SrSn4 in Cmcm by r²SCAN → (ρλ)_max (worst transport axis) 17.2 ×10⁻¹⁶ Ω m²
PrCoSi in P4/nmm, #129 by r²SCAN → (ρλ)_max (worst transport axis) 68.6 ×10⁻¹⁶ Ω m²
ZrMnAu4 in P4/mmm by r²SCAN → (ρλ)_max (worst transport axis) 18.3 ×10⁻¹⁶ Ω m², current spin polarization 47 %
PdPt₄Te₈ in R3̄m, #166 by r²SCAN+rVV10 → (ρλ)_max (worst transport axis) 29.1 ×10⁻¹⁶ Ω m²
TaRuB in Pmma, #51 by r²SCAN → (ρλ)_max (worst transport axis) 66.0 ×10⁻¹⁶ Ω m²
Fe5NiRh6 in Cmmm by r²SCAN → (ρλ)_max (worst transport axis) 18.3 ×10⁻¹⁶ Ω m², current spin polarization 82 %
Mg₈Pd₂In in C2/m, #12 by r²SCAN → (ρλ)_max (worst transport axis) 23.2 ×10⁻¹⁶ Ω m²
PdPt2Au9 in P4/mmm by r²SCAN → (ρλ)_max (worst transport axis) 10.8 ×10⁻¹⁶ Ω m²
Na₂MnVSe₄ in P2/m, #10 by r²SCAN → (ρλ)_max (worst transport axis) 145 ×10⁻¹⁶ Ω m², current spin polarization 100 %
Zr2CoCu in Amm2 by r²SCAN → (ρλ)_max (worst transport axis) 26.3 ×10⁻¹⁶ Ω m²
MgPdIn₄ in I4/mcm, #140 by r²SCAN → (ρλ)_max (worst transport axis) 20.1 ×10⁻¹⁶ Ω m²
Ta₃Ru₅ in Cmmm, #65 by r²SCAN → (ρλ)_max (worst transport axis) 15.5 ×10⁻¹⁶ Ω m²
Sc₂Ni₃Si₅ in Cmc2₁, #36 by r²SCAN → (ρλ)_max (worst transport axis) 207 ×10⁻¹⁶ Ω m²
Pt₂Cu₅Al in Pbam, #55 by r²SCAN → (ρλ)_max (worst transport axis) 15.0 ×10⁻¹⁶ Ω m²
CaAg₂Zn₂ in I4/mmm, #139 by r²SCAN → (ρλ)_max (worst transport axis) 13.8 ×10⁻¹⁶ Ω m²
Ba₅BiP₂ in I4/mcm, #140 by r²SCAN+rVV10 → (ρλ)_max (worst transport axis) 608 ×10⁻¹⁶ Ω m², current spin polarization 87 %
La₂Pd₄AuZn₃ in P4̄m2, #115 by r²SCAN → (ρλ)_max (worst transport axis) 16.5 ×10⁻¹⁶ Ω m²
TaFe₂B₂ in P2₁/m, #11 by r²SCAN → (ρλ)_max (worst transport axis) 24.6 ×10⁻¹⁶ Ω m², current spin polarization 11 %
Sc₆RhSe₂ in P6̄2m, #189 by r²SCAN → (ρλ)_max (worst transport axis) 44.9 ×10⁻¹⁶ Ω m², current spin polarization 16 %
MgPtSe₂ in Immm, #71 by r²SCAN+rVV10 → (ρλ)_max (worst transport axis) 553 ×10⁻¹⁶ Ω m²
Y2NiFeO6 in P21/c by r²SCAN+U → (ρλ)_max (worst transport axis) 65.8 ×10⁻¹⁶ Ω m², current spin polarization 100 %
CaNbGe in P4/nmm, #129 by r²SCAN → (ρλ)_max (worst transport axis) 89.5 ×10⁻¹⁶ Ω m²
Mg₃Pd₄In in I4/mmm, #139 by r²SCAN → (ρλ)_max (worst transport axis) 9.24 ×10⁻¹⁶ Ω m²
Dy₂Pd₂Pb in P4/mbm, #127 by r²SCAN → (ρλ)_max (worst transport axis) 18.9 ×10⁻¹⁶ Ω m²